SrNi2F6 [C2/m]; DFT (r2SCAN); cell volume V (18 atoms): 248.7 Å³; volume per atom: 13.82 Å³